{"compound": "Tl₄Sn₃Se₅", "space_group": "P1", "method": "r²SCAN+rVV10", "conventional cell volume [Å³]": 366.6, "number of formula units Z": 1, "volume per atom [Å³]": 30.55}
{"compound": "Bi₆Nb₅Se₁₆", "space_group": "Cm", "method": "r²SCAN+rVV10", "conventional cell volume (54 atoms) [Å³]": 1277}
{"compound": "C14 ScFe₂", "method": "PBE+D3", "conventional cell volume [Å³]": 161.9, "number of atoms in the cell": 12, "volume per atom [Å³]": 13.49}
{"compound": "MgP₂", "space_group": "Pna2₁", "method": "DFT-r2SCAN", "conventional cell volume (Z = 4) [Å³]": 277.3, "volume per atom [Å³]": 23.11}
{"compound": "FeGeS₂", "space_group": "P-1", "method": "r²SCAN+rVV10", "conventional cell volume (Z = 4) [Å³]": 256.3}
{"compound": "WPtCu", "space_group": "P4/nmm", "method": "DFT-r2SCAN", "conventional cell volume [Å³]": 85.14, "number of formula units Z": 2, "volume per atom [Å³]": 14.19}
{"compound": "Cs₂LiAlCl₆", "space_group": "Fm-3m", "method": "DFT-r2SCAN", "conventional cell volume (Z = 4) [Å³]": 1029}
{"compound": "AcRu₂Ge₂", "space_group": "I4/mmm", "method": "DFT-r2SCAN", "conventional cell volume (10 atoms) [Å³]": 198.0}
{"compound": "Al2SbP", "space_group": "P3m1", "method": "DFT-PBE", "conventional cell volume [Å³]": 100.8, "number of atoms in the cell": 4, "volume per atom [Å³]": 25.19}
{"compound": "Ir₃PtAl₄", "space_group": "Pmmm", "method": "DFT-HSE06", "conventional cell volume [Å³]": 108.9, "number of formula units Z": 1, "volume per atom [Å³]": 13.61}
{"compound": "LuFBr₂", "space_group": "Immm", "method": "SevenNet-l3i5+D3(BJ) (machine-learned potential)", "conventional cell volume [Å³]": 216.4, "number of atoms in the cell": 8}
{"compound": "Y₂C", "space_group": "R-3m", "method": "DFT-PBE", "conventional cell volume (hexagonal axes, Z = 3) [Å³]": 207.2}
{"compound": "K₂SiP₂", "space_group": "Ibam", "method": "DFT-HSE06", "conventional cell volume [Å³]": 546.0, "number of atoms in the cell": 20, "volume per atom [Å³]": 27.30}
{"compound": "Pb₃ZrHf₂O₉", "space_group": "P-3m1", "method": "r²SCAN+rVV10", "conventional cell volume (Z = 1) [Å³]": 211.5}
{"compound": "InGaS₂", "space_group": "P3m1", "method": "DFT (LDA)", "conventional cell volume [Å³]": 181.0, "number of formula units Z": 2}
{"compound": "Rb2Bi2Fe2O7", "space_group": "P-3m1", "method": "PBE+U", "conventional cell volume (Z = 1) [Å³]": 278.5, "volume per atom [Å³]": 21.42}